{"compound": "CuTmAs2", "space_group": "P4/nmm, #129", "method": "r²SCAN", "states at the Fermi level per eV per atom of its element (Tm 5d)": 0.13, "states at the Fermi level per eV per atom of its element (Cu 3d)": 0.095, "states at the Fermi level per eV per atom of its element (As 4s)": 0.023, "states at the Fermi level per eV per atom of its element (As 4p)": 0.23}
{"compound": "Pd4Cr", "space_group": "I4/m, #87", "method": "r²SCAN", "states at the Fermi level per eV per atom of its element (Cr 3d)": 1.37, "states at the Fermi level per eV per atom of its element (Pd 4d)": 0.78}
{"compound": "Sn3La10Sb3", "space_group": "P-62m, #189", "method": "r²SCAN", "states at the Fermi level per eV per atom of its element (La 5d)": 0.80, "states at the Fermi level per eV per atom of its element (La 4f)": 0.065, "states at the Fermi level per eV per atom of its element (Sn 5s)": 0.008, "states at the Fermi level per eV per atom of its element (Sn 5p)": 0.12, "states at the Fermi level per eV per atom of its element (Sb 5s)": 0.009, "states at the Fermi level per eV per atom of its element (Sb 5p)": 0.082}
{"compound": "InSc3CN", "space_group": "P-3m1, #164", "method": "r²SCAN", "states at the Fermi level per eV per atom of its element (Sc 3d)": 0.46, "states at the Fermi level per eV per atom of its element (In 5s)": 0.11, "states at the Fermi level per eV per atom of its element (In 5p)": 0.59, "states at the Fermi level per eV per atom of its element (C 2p)": 0.58, "states at the Fermi level per eV per atom of its element (N 2p)": 0.031}
{"compound": "PtCo6Y12", "space_group": "Im-3, #204", "method": "r²SCAN", "states at the Fermi level per eV per atom of its element (Y 4d)": 0.75, "states at the Fermi level per eV per atom of its element (Co 3d)": 0.63, "states at the Fermi level per eV per atom of its element (Pt 5d)": 0.094}
{"compound": "Au6Cu", "space_group": "P4/mmm, #123", "method": "r²SCAN", "states at the Fermi level per eV per atom of its element (Cu 3d)": 0.079, "states at the Fermi level per eV per atom of its element (Au 5d)": 0.061}
{"compound": "Rh2CsAs2", "space_group": "I4/mmm, #139", "method": "r²SCAN", "states at the Fermi level per eV per atom of its element (Rh 4d)": 0.33, "states at the Fermi level per eV per atom of its element (As 4s)": 0.006, "states at the Fermi level per eV per atom of its element (As 4p)": 0.31}
{"compound": "Pt2LaGeSi", "space_group": "P4/nmm, #129", "method": "r²SCAN", "states at the Fermi level per eV per atom of its element (La 5d)": 0.70, "states at the Fermi level per eV per atom of its element (La 4f)": 0.092, "states at the Fermi level per eV per atom of its element (Pt 5d)": 0.34, "states at the Fermi level per eV per atom of its element (Ge 4s)": 0.10, "states at the Fermi level per eV per atom of its element (Ge 4p)": 0.29, "states at the Fermi level per eV per atom of its element (Si 3p)": 0.49}
{"compound": "La3Zn3Al2", "space_group": "Cmcm", "method": "r²SCAN", "states at the Fermi level per eV per atom of its element (La 5d)": 0.95, "states at the Fermi level per eV per atom of its element (La 4f)": 0.099, "states at the Fermi level per eV per atom of its element (Zn 3d)": 0.012, "states at the Fermi level per eV per atom of its element (Al 3p)": 0.39}
{"compound": "ZrPdPt4", "space_group": "C2/m", "method": "r²SCAN", "states at the Fermi level per eV per atom of its element (Zr 4d)": 0.43, "states at the Fermi level per eV per atom of its element (Pd 4d)": 0.52, "states at the Fermi level per eV per atom of its element (Pt 5d)": 0.45}
{"compound": "RhCa4N", "space_group": "C2/c, #15", "method": "r²SCAN", "states at the Fermi level per eV per atom of its element (Ca 3d)": 0.26, "states at the Fermi level per eV per atom of its element (Rh 4d)": 0.18, "states at the Fermi level per eV per atom of its element (N 2p)": 0.21}
{"compound": "Cu3Hf5", "space_group": "P4/mmm, #123", "method": "r²SCAN", "states at the Fermi level per eV per atom of its element (Hf 5d)": 0.71, "states at the Fermi level per eV per atom of its element (Cu 3d)": 0.13}